Calculated properties

BeSc2LiC4 in No. 71 by r²SCAN -> unit cell volume 167.8 Å³, number of atoms in the cell 16, volume per atom 10.49 Å³
FeCuBaF7 in No. 9 by r2SCAN+U -> unit cell volume 527.2 Å³, number of atoms in the cell 40, volume per atom 13.18 Å³
Hf2SiN4 in No. 115 by r²SCAN -> unit cell volume (7 atoms) 81.13 Å³, volume per atom 11.59 Å³
YLiS2 in No. 166 by PET-OMAD-S (machine-learned potential) -> unit cell volume (hexagonal axes) 235.1 Å³, number of atoms in the cell 12
fcc Cs by optB86b-vdW -> unit cell volume (4 atoms) 423.0 Å³, volume per atom 105.7 Å³
Pd2YMg in No. 225 by PET-OMAD-S (machine-learned potential) -> unit cell volume 294.7 Å³, number of formula units Z 4
Ga5PAs2Sb2 in Imm2 by PET-MAD-S 1.6 (machine-learned potential) -> unit cell volume 490.7 Å³, number of formula units Z 2
CsCl-type TlBr by HSEsol -> unit cell volume (Z = 1) 60.78 Å³